First-principles data

formula, symmetry, method, width of hyperbolic range [eV], mean interband ε2 from 800 to 2500 nm
Y3Mg3RhPt2, P-62m, r2SCAN meta-GGA, 0.00, 42